Calculated properties

formula  symmetry  case  functional  remark  result  measured
fluor-buergerite (NaFe3Al6Si6O21(BO3)3F)  -  -  r2SCAN+U  -  mh* along c 27 m0  -
V5Mo2Rh  I4/mmm  -  r2SCAN  -  color coordinate L* 81; a* coordinate in CIELAB color space 3; b* (CIELAB color) 3; C* value in CIELAB color space 4  -
InAlN2  P3m1  -  evGW0@r2SCAN  -  calculated direct band gap 2.157 eV  Al0.5In0.5N (alloy, wurtzite, P63mc): optical gap = 2.56 eV (film, sputtered on sapphire, degenerate n-type 10^20-10^21 cm-3, Burstein-Moss shifted)
Zn3In2Se6  R3  -  r2SCAN+rVV10  -  mass per unit volume 5.38 g cm⁻³; energy above the lowest-energy combination of other phases 18 meV/atom; cohesive energy of the solid 3.15 eV per atom  -
chalcopyrite CdSiAs2  I-42d  -  r2SCAN  -  mass per unit volume 5.03 g cm⁻³; energy above the lowest-energy combination of other phases -48 meV/atom; cohesive energy of the solid 3.07 eV per atom  density = 5.12 g/cm³ (chalcopyrite, from lattice constants)
TiRhAl  P63/mmc  -  r2SCAN  -  electric field gradient (EFG) Vzz at aluminum nuclei 1.71 ×10²¹ V/m²; quadrupole asymmetry parameter for aluminum 0.01; abs(CQ) for Al 6.07 MHz; highest-frequency Al NQR line 1.82 MHz  -
ZrRuSi on a Ge(111) substrate  -  -  r2SCAN with HSE06 band edges  this method failed its lab check  n-type barrier height 0.50 eV; p-type barrier height 0.15 eV  -
SrCu2O4  I41/a  -  r2SCAN  -  phonon contribution to the Helmholtz free energy (T = 50 K) 66 meV/atom; phonon contribution to the Helmholtz free energy (T = 100 K) 65 meV/atom; phonon contribution to the Helmholtz free energy (T = 200 K) 56 meV/atom; phonon contribution to the Helmholtz free energy (T = 298 K) 39 meV/atom; phonon contribution to the Helmholtz free energy (T = 600 K) -46 meV/atom; phonon contribution to the Helmholtz free energy (T = 1000 K) -216 meV/atom  -
Fr2TlAuCl6  Fm-3m  Mössbauer signal from 197Au nuclei  r2SCAN+rVV10  -  gold quadrupole splitting Δ 0.00 mm/s  -
K2NpS4  I4/mmm  -  r2SCAN+rVV10  -  formation enthalpy -1.35 eV per atom  -
Ag2S  Cmcm  -  r2SCAN  -  hull distance 0.0 meV/atom; cohesive energy of the solid 3.02 eV per atom; mass per unit volume 6.73 g cm⁻³  Ag2S (P21/c): cohesive energy = 3.03 eV per atom (heats of formation); Ag2S (acanthite, III, monoclinic, P21/c): density = 7.248 g/cm³ (298 K, X-ray density)
InBSb2  P-4m2  +2% uniaxial strain along [100]  PET-OMat-S (machine-learned potential)  -  wavenumber of the lowest-lying optical phonon at the Brillouin zone centre (negative if imaginary) 34.40 cm-1  -
alpha-SnS  Pnma  under biaxial strain of -1.5% in the (001) plane  HSE06  -  calculated band gap 1.27 eV  unstrained SnS (herzenbergite, Pnma): band gap = 1.1 eV (indirect)
columbite-type ZnV2O6  -  -  r2SCAN  -  mean vibrational wavenumber of the Zn sublattice 162 cm-1; mean vibrational wavenumber of the V sublattice 353 cm-1; mean vibrational wavenumber of the O sublattice 456 cm-1  -
U4Re7Si6  Im-3m  -  r2SCAN  -  PDOS(EF) of uranium 6d orbitals per eV per atom of U 0.24; PDOS(EF) of uranium 5f orbitals per eV per atom of U 1.31; PDOS(EF) of rhenium 5d orbitals per eV per atom of Re 0.19; PDOS(EF) of silicon 3p orbitals per eV per atom of Si 0.11  -
Co3B  Cmcm  double counting: fixed, kelvin: 600  PBEsol+DMFT at 600 K with a fixed double counting  -  relative DMFT spectral weight of the magnetic ions at the poorer gap edge (taken as 0 for no gap or a gap set by a wide band) 0.00 %  -
Tl2GeO3  Cmc21  -  r2SCAN+rVV10  -  electron effective mass 0.35 m0  -
Ce6Pd12In5  P63/mcm  -  r2SCAN  -  formation enthalpy -0.80 eV per atom  -
V5W3O20  P-1  -  HSE06  -  max abs(m) in V atomic spheres 0.70 Bohr magnetons; max abs(m) in O atomic spheres 0.11 Bohr magnetons  -
Cs2Ca3Br8  C2/m  -  HSE06  -  calculated direct band gap 5.76 eV; calculated electronic band gap Eg with SOC included 5.62 eV  -
ZrTaIr2  Pm  -  SG4  -  mean atomic volume 17.0 Å³ per atom  -
ScPt6Ga  P4/mmm  -  r2SCAN  -  calculated electronic band gap Eg with SOC included 0.00 eV  -
RbIO4  I41/a  absolute temperature 300 K  r2SCAN  -  κph 0.92 W/m-K; isotopically pure lattice thermal conductivity 0.92 W/m-K; lattice thermal conductivity of a polycrystal with 100 nm grains 0.82 W/m-K; thermal diffusivity α (lattice only) 0.54 mm²/s; CV/V 1.72 MJ/(m³ K); heat-capacity-weighted anharmonic linewidth-to-frequency ratio in percent 5.4  -
Si3GeO8  P1  -  PBEsol  -  maximum zone-centre phonon frequency ω_max of the modelled cell 1151 cm-1; excess enthalpy over a mechanical mixture of C2 GeO2 and C2 SiO2 6.731 meV/atom  -
Ca2Ga3Ge  Pmm2  -  r2SCAN  -  formation enthalpy -0.61 eV per atom  -
TeSe2O6  P21/c  n-type conduction  HSE06 with spin–orbit coupling  -  highest power factor normalised by the relaxation time at 300 K 8.0 ×10¹⁰ W/(m K² s); highest power factor normalised by the relaxation time at 600 K 21 ×10¹⁰ W/(m K² s); highest power factor normalised by the relaxation time at 900 K 32 ×10¹⁰ W/(m K² s)  -
eulytite-type Bi4Ge3O12  -  single point on the r2SCAN geometry  r2SCAN0  -  calculated band gap 6.02 eV  band gap = 4.1 eV (eulytite, 298 K, approximate)
BaTiCuAs2  I-4m2  -  r2SCAN  -  absorption cross section per unit volume of a small sphere in water from 400 to 700 nm 10 μm²/μm³; absorption cross section per unit volume of a small sphere in water from 700 to 1350 nm 4.7 μm²/μm³  -
Mo2GeSi3  C2  -  MACE-MPA-0 (machine-learned potential)  -  modulus of rigidity (Hill average) 137.7 GPa; E_Hill 342.0 GPa; ν (Hill average) 0.242; longitudinal acoustic velocity (polycrystalline average) 7.643 km s⁻¹; S-wave velocity of the polycrystalline material 4.459 km s⁻¹; θD from the mean sound velocity 611.8 K  -
InP5  Pmc21  -  r2SCAN with spin–orbit coupling  The undoped crystal's own electrons and holes change the coefficient by 10 μV/K or more up to 10¹⁸ per cm³ at 600 K and up to 10¹⁹ at 900 K, and the second set's often at heavier doping and lower temperature too. Those values hang on the gap, and on giving electrons and holes the same relaxation time. r2SCAN usually makes a gap too narrow. HSE06 gives these bands a gap of 0.90 eV  intrinsic S at 300 K -254 μV K⁻¹; intrinsic S at 600 K -62 μV K⁻¹; intrinsic S at 900 K -5 μV K⁻¹  -
NiZn15  P-6m2  -  r2SCAN  -  interband part of Im ε(ω) at a photon energy of 0.5 eV 94; interband part of Im ε(ω) at a photon energy of 0.75 eV 27; interband part of Im ε(ω) at a photon energy of 1 eV 14; interband part of Im ε(ω) at a photon energy of 1.25 eV 20; interband part of Im ε(ω) at a photon energy of 1.5 eV 48; interband part of Im ε(ω) at a photon energy of 2 eV 43  -
Sr3WN4  Pmn21  missing W atom  r2SCAN with HSE06 band edges  -  (3+/2+) triple donor level below the conduction band 2.52 eV; (2+/1+) double donor level above the valence band 1.19 eV; (2+/1+) double donor level below the conduction band 1.94 eV; (1+/0) donor level above the valence band 1.70 eV; (1+/0) donor level below the conduction band 1.43 eV  -